* V$_{3}$Mo$_{3}$Ge$_{2}$Si (#189): LDA volume 13.9 A^3/atom
* Ca2Mg2SiGe (Pmc21): B3LYP (remark: doubtful) calculated E$_{g}$^dir 0.924 eV, median of the optical transition energies 3.344 eV
* KIn(C$_{2}$O$_{4}$)$_{2}$·4H$_{2}$O (#88): r²SCAN+rVV10 pressure coefficient of the band gap dE_g/dP 5.9 meV/GPa, calculated derivative of the band gap with respect to ln V -0.23 eV, calculated a$_{V}$ (lowest direct gap) -0.35 eV, bulk modulus −V(∂P/∂V) 38.6 GPa
* AgCdInF6 (P42nm): r²SCAN electron DOS mass m$_{de}$ 0.46 m₀, conduction band effective density of states N$_{c}$ at 300 K 7.9e+18 per cm³, energy distance from the lowest conduction band to the next 1.60 eV, hole effective mass 4.9 m₀, hole DOS mass m$_{dh}$ 21 m₀, N$_{V}$ (300 K) 2.5e+21 per cm³